Simulation summary

When SnSi3C4 (space group P-43m) is calculated with DFT-PBEsol, the density is 4.505 g/cm³, the mean distance to the nearest neighbour is 1.939 Å, the lattice constant a is 4.523 Å, the mean distance from Si to its 4 nearest neighbours is 1.915 Å and the mean distance from Sn to its 4 nearest neighbours is 2.104 Å.